According to r2SCAN, TiNbB2 in Amm2 has a reflectivity at 450 nm of 44 %, a reflectivity at 550 nm of 48 %, a reflectivity at 633 nm of 51 % and a reflectivity at 650 nm of 52 %.
At the r2SCAN + SOC level, YAsSe in Pnma (remark: The undoped crystal's own electrons and holes change the coefficient by 10 μV/K or more up to 10¹⁹ per cm³ at 300 K, up to 10²⁰ at 600 K and up to 10²⁰ at 900 K, and the second set's often at heavier doping and lower temperature too. Those values, of which some even have their sign reversed, hang on the gap, and on giving electrons and holes the same relaxation time. r2SCAN usually makes a gap too narrow) shows an undoped electrical conductivity over relaxation time along the a axis at 300 K of 0.095 ×10¹⁸ per Ω m s, an undoped electrical conductivity over relaxation time along the a axis at 600 K of 0.44 ×10¹⁸ per Ω m s, an undoped electrical conductivity over relaxation time along the a axis at 900 K of 1.0 ×10¹⁸ per Ω m s, an intrinsic σ/τ along b at 300 K of 3.6 ×10¹⁸ per Ω m s, an intrinsic σ/τ along b at 600 K of 17 ×10¹⁸ per Ω m s and an intrinsic σ/τ along b at 900 K of 38 ×10¹⁸ per Ω m s.
At the SevenNet-l3i5 (machine-learned potential) level, SrRuPb2O6 in R-3 shows an enthalpy of formation of -1.38 eV per atom.
At the r2SCAN level, Zr4Au2In5 in P2/m shows a C11 of 178 GPa, a C12 of 61.0 GPa, a C13 of 75.0 GPa, a C22 of 151 GPa, a C23 of 74.1 GPa and a C33 of 192 GPa.
At the r2SCAN level, RhIrPt2 in R3m shows an electron occupation of the 4d subshell per rhodium atom of 8.1, an E_F-referenced center of mass of the occupied Rh 4d partial DOS of -3.17 eV, an electron occupation of the 5d subshell per iridium atom of 7.8, an E_F-referenced center of mass of the occupied Ir 5d partial DOS of -3.80 eV, an electron occupation of the 5d subshell per platinum atom of 8.9 and an E_F-referenced center of mass of the occupied Pt 5d partial DOS of -3.69 eV.
According to r2SCAN shifted to the HSE06 gap, KSc(SO4)2 in C2/m has a real part of the refractive index for E ∥ b at 589 nm of 1.58, a n(589 nm) at 33° from the a axis of 1.59 and a n at 589 nm along the indicatrix axis 37° from the crystallographic c axis of 1.60. Experiment gives KSc(SO4)2 (phase not stated) a refractive index of 1.528 (single crystal, at 589 nm, in the basal plane, crystals regarded as uniaxial positive).
At the HSE06 level, Tb2Cu(SO4)2(TeO3)2 in P-1 (remark: 4f levels left out) shows a calculated smallest direct band-gap energy E_g,dir of 4.37 eV and a calculated fundamental gap including spin–orbit effects of 4.33 eV.
At the r2SCAN level, the (100) surface of Co8Ge in I4/mmm (ending in half a plane of Co2Ge over Co) shows an E_vac − E_F of 4.67 eV.
At the r2SCAN+rVV10 level, LiCl(100) deposited on Cu3VSe4(100) shows a minimum atom–atom distance between film and substrate of 2.21 angstrom.
At the r2SCAN level, SmB3O6 in C2/c shows an optical dielectric constant of 3.15, an ε_0 − ε_∞ of 5.31, a refr. index of 1.78, a linear birefringence of 0.088, a reflectance in the transparent region below the gap of 0.078 and an electronic polarizability volume of 9.87 Å³ per formula unit.
At the r2SCAN level, Zn7P10 in Fdd2 shows a largest thickness-shear coupling k² of 1.4 %, a thin-film piezo coefficient e31f (max.) of 0.40 C/m² and an energy-harvesting figure of merit FOM_max of 1.0 GPa.
According to r2SCAN, MgPdAl2 in Pnma has a mean atomic volume of 17.1 Å3/atom.
At the r2SCAN level, BaSrPtAg in Amm2 shows a wavelength of the dip in R(λ) of 540 nm and a reflectance at the dip of 39 %.
At the HSE06 level, a Zn vacancy defect (Vac_Zn) in CaZn3O4 in Cm (position 2a, x/a = 0.24, y/b = 0, z/c = 0.89) (remark: further charges may be stable) shows an ε(4+/2+) − E_v of 0.05 eV, an E_c − ε(4+/2+) of 2.97 eV, an ε(2+/0) − E_v of 0.84 eV, an E_c − ε(2+/0) of 2.18 eV, an ε(0/2-) − E_v of 1.38 eV and an E_c − ε(0/2-) of 1.64 eV.
At the r2SCAN level, a MoSi2/BP(110) Schottky contact shows an interfacial energy σ of 2.18 J/m².
At the r2SCAN+U level, Co3NbO8 in Cc shows an average net Bader charge per Co atom of 1.63 e, an average net Bader charge per Nb atom of 2.87 e and an average net Bader charge per O atom of -0.97 e.